At the r2SCAN level, NaLuO<sub>2</sub> (C2) shows a cell volume (24 atoms) of 302.9 Å³ and a volume per atom of 12.62 Å³.
At the r2SCAN level, InGa<sub>5</sub>BSb<sub>7</sub> (R3m) shows a cell volume (hexagonal axes) of 1184 Å³ and a number of formula units Z of 3.
According to rev-vdW-DF2, PdThTe<sub>2</sub> (P3m1) has a cell volume (Z = 1) of 128.5 Å³.
At the r2SCAN level, Hf<sub>4</sub>RuRh (P4/mmm) shows a cell volume (Z = 1) of 110.3 Å³.
According to r2SCAN, Gd<sub>2</sub>NiRhB<sub>2</sub>N<sub>2</sub> (P-4m2) has a cell volume (Z = 1) of 97.76 Å³.
According to r2SCAN+rVV10, C18H18O2 (P-1) has a cell volume (Z = 2) of 688.6 Å³.
At the PBEsol level, BaPbZr<sub>2</sub>O<sub>6</sub> (Pmm2) shows a cell volume of 145.7 Å³ and a number of atoms in the cell of 10.
At the r2SCAN level, WC-type molybdenum mononitride shows a cell volume of 20.24 Å³ and a number of formula units Z of 1.
At the PET-OMat-S+D3(BJ) (machine-learned potential) level, Mg2Al2S2Se3 (P-3m1) shows a cell volume of 195.6 Å³, a number of atoms in the cell of 9 and a volume per atom of 21.73 Å³.
At the PBE+D3(BJ) level, PtSTe (P63mc) shows a cell volume (6 atoms) of 123.1 Å³ and a volume per atom of 20.52 Å³.
At the r2SCAN level, Ti<sub>2</sub>VIn (Cmcm) shows a cell volume of 281.8 Å³ and a number of atoms in the cell of 16.
At the LDA level, MgSnN2 (R3m) shows a cell volume (hexagonal axes, 12 atoms) of 164.0 Å³ and a volume per atom of 13.67 Å³.
At the rev-vdW-DF2 level, NbTi<sub>2</sub>Te<sub>6</sub> (C2/m) shows a cell volume of 491.4 Å³ and a number of formula units Z of 2.
At the r2SCAN-L level, lanthanum scandium oxide (LaScO<sub>3</sub>) (Imma) (remark: doubtful: the cell isn't fully relaxed) shows a cell volume of 266.5 Å³ and a number of atoms in the cell of 20.
According to r2SCAN, Sr<sub>2</sub>Rh (Fm-3m) has a cell volume (Z = 4) of 386.6 Å³.
According to r2SCAN+rVV10, InHfSbS5 (C2/m) has a cell volume (Z = 4) of 754.2 Å³.